At the PET-OMat-S+D3(BJ) (machine-learned potential) level, a neutral vacant S site in RbAg$_2$PS$_2$Se$_2$ (#5) (32-atom supercell, elemental reference states) shows an E$_f$ of 1.6 eV.
According to r²SCAN, a neutral Mg interstitial in MgNiF5 (C2/c) (28-atom cell, from the pure elements) (remark: not the ground state) has an E$_f$ of -7.9 eV.
At the r2SCAN+U level, a neutral vacant O site in BaCo$_2$(PO$_4$)$_2$ (#147) (O-rich conditions) shows an E$_f$ of 4.3 eV.
At the r²SCAN level, a neutral vacant Se site in ordered Cd$_{0.5}$Zn$_{0.5}$S$_{0.75}$Se$_{0.25}$ (#38) (32-atom supercell, elemental reference states) shows an E$_f$ of 2.8 eV.